Simulation summary

RhPt$_4$Al$_5$ (P4/mmm) / PET-OMat-S (machine-learned potential) / lowest Γ-point phonon frequency excluding acoustic modes (imaginary reported as negative) 41.90 cm⁻¹
Hf$_2$RhIrBi$_2$ (Pm) / r2SCAN meta-GGA / m$_e$* 0.07 m_0